Simulation summary

Nd$_2$Ni$_2$In (P4/mbm) by DFT-r2SCAN => ΔE$_f$ -0.4 eV atom⁻¹
B1 LaBi (100)/tetragonal Ba$_2$ZnN$_2$ (001) by r2SCAN+rVV10 (remark: this method failed a lab check: work of separation) => interfacial work of separation 0.738 J/m^2
RbCdBr3 (Pnma), holes by r2SCAN + spin-orbit coupling => thermoelectric power at 900 K and a carrier density of 1e+18 cm⁻³ 818 uV/K, thermoelectric power at 900 K and a carrier density of 1e+19 cm⁻³ 620 uV/K, thermoelectric power at 900 K and a carrier density of 1e+20 cm⁻³ 421 uV/K, thermoelectric power at 900 K and a carrier density of 1e+21 cm⁻³ 224 uV/K
orthorhombic Sr$_3$P$_4$ (010) deposited on trigonal HfSe$_2$ (0001) by r2SCAN+rVV10 with HSE06 band edges => valence band offset E$_v$(Sr$_3$P$_4$) − E$_v$(HfSe$_2$) 0.28 eV, conduction band offset E$_c$(Sr$_3$P$_4$) − E$_c$(HfSe$_2$) 0.78 eV
Zr$_6$PdIn (Pm$\bar{3}$) by SCAN+rVV10 => ΔE$_f$ -0.4 eV atom⁻¹
SnZnS2 (Cm), sheet, 2 layers by r2SCAN+D3(BJ) => energy of cleavage 0.4 J/m^2
Y2FeZn (P4/mmm) by r2SCAN + spin-orbit coupling => MAE density -0.60 MJ/m³, MCA energy -0.33 meV per magnetic atom, spin-only saturation magnetization μ₀M_s 0.22 T
CoPd7 (I4/mmm) by vdW-DF2 => average DOS within approximately ±0.2 eV of the Fermi level 1.431 states/eV per atom, near-E$_F$ spin polarization -45.05 %, maximum local spin moment 2.002 μB
manganese(IV) oxide (P4$_2$/m), at 300 K by r2SCAN+U => median group velocity of heat-carrying phonons along the direction of highest thermal conductivity 3.8 km/s, median relaxation time of heat-carrying phonons along the highest-κ direction 18 ps
non-crystalline HfSiNO (atomic ratio Hf:Si:N:O = 18.2:18.2:18.2:45.5) by r2SCAN+rVV10 (remark: a learned potential made the glass; this method failed its lab check; its conductivities tend to be low) => Allen–Feldman κ at 600 K 0.805 W/m-K
BeGaBO$_4$ (I$\bar{4}$) by Boltzmann equation in r2SCAN => fraction of the phonon thermal conductivity carried by interband tunneling at 300 K (r2SCAN BTE) 0.24 %, r2SCAN Boltzmann-transport lattice thermal conductivity anisotropy (highest/lowest direction) at 300 K 1.28, κ$_{lat}$ along the lowest-conductivity axis (T = 300 K, BTE, r²SCAN) 57.07 W/m-K, mean relative phonon linewidth at 300 K (BTE, r2SCAN) 0.51 %, direction-averaged lattice contribution to the thermal conductivity at 300 K from Boltzmann transport theory at the r2SCAN level 62.32 W/m-K
ZrCuGaAl (Pmmm) by DFT-r2SCAN => ⟨ε$_2$^inter⟩ (800–2500 nm) 20
ordered CdSe$_{0.25}$S$_{0.75}$ (R3m) by r2SCAN + spin-orbit coupling => thermopower S (undoped, a direction, 600 K) -569 uV/K, thermopower S (undoped, a direction, 900 K) -408 uV/K, thermoelectric power of the undoped crystal parallel to the c axis at 600 K -1012 uV/K, thermoelectric power of the undoped crystal parallel to the c axis at 900 K -698 uV/K
Sn3Ge2Te6 (R-3m) by r2SCAN+rVV10 => Te 5s orbital occupancy per atom 1.8, mean energy of the filled tellurium 5s states measured from the Fermi level -11.26 eV, Te 5p orbital occupancy per atom 4.2, mean energy of the filled tellurium 5p states measured from the Fermi level -2.83 eV
C$_{26}$H$_{32}$Cd$_2$N$_6$O$_{12}$ (P$\bar{1}$) by DFT-HSE06 => calculated energy gap 4.6 eV
MgTaFe4 (F-43m) by DFT-r2SCAN => site-projected magnetic moment of Mg -0.14 μB, site-projected magnetic moment of Ta -0.91 μB, site-projected magnetic moment of Fe 2.29 μB
KAgTiSe$_3$ (P2$_1$/m) by r2SCAN+rVV10 => K 3p orbital occupancy per atom 6.0, band center ε_3p − E$_{VBM}$ of occupied K states -14.13 eV, Ag 4d orbital occupancy per atom 9.7, band center ε_4d − E$_{VBM}$ of occupied Ag states -4.55 eV, Ti 3d orbital occupancy per atom 2.6, band center ε_3d − E$_{VBM}$ of occupied Ti states -2.73 eV
Ba3Mo2O2(PO4)4 (P-1) by r2SCAN+U => Ba 5p orbital occupancy per atom 6.0, band center ε_5p − E$_{VBM}$ of occupied Ba states -11.22 eV, Mo 4d orbital occupancy per atom 3.5, band center ε_4d − E$_{VBM}$ of occupied Mo states -4.65 eV, P 3p orbital occupancy per atom 1.0, band center ε_3p − E$_{VBM}$ of occupied P states -5.78 eV
MgTiCu$_4$ (P4/mmm) by DFT-r2SCAN => d ln M/d ln V 1.50, bulk modulus 114 GPa
bismuth orthophosphate (I4$_1$/amd) by r2SCAN + spin-orbit coupling => spin-splitting energy ΔE (VB) 0.00 meV, valence-band spin-splitting coefficient α 0.00 eV Å, conduction-band spin splitting 0.00 meV, linear spin-splitting coefficient of the conduction band 0.00 eV Å
Pd14CuBi (Amm2) by DFT-r2SCAN => palladium 4d density of states at the Fermi energy per eV per palladium atom 1.20, copper 3d density of states at the Fermi energy per eV per copper atom 0.13, bismuth 6s density of states at the Fermi energy per eV per bismuth atom 0.095, bismuth 6p density of states at the Fermi energy per eV per bismuth atom 0.24
RbPtTeO6 (P312) by DFT-HSE06 => magnitude of the largest Pt magnetic moment within atomic spheres 0.33 μB, magnitude of the largest O magnetic moment within atomic spheres 0.21 μB
ordered Ba$_{0.5}$Ca$_{0.5}$ZrO$_3$ (Imm2), conduction electrons by r2SCAN + spin-orbit coupling => peak τ-scaled power factor σS²/τ at 300 K 16 ×10¹⁰ W/(m K² s), peak τ-scaled power factor σS²/τ at 600 K 50 ×10¹⁰ W/(m K² s), peak τ-scaled power factor σS²/τ at 900 K 83 ×10¹⁰ W/(m K² s)
HSi$_2$O$_3$F$_3$ (P3) by DFT-r2SCAN => volume per atom 12 Å³/atom